Simulation summary

compound & symmetry & method & formation energy [eV per atom] \\
\hline
Y$_6$Al$_2$Sn & Immm & r²SCAN & -0.44 \\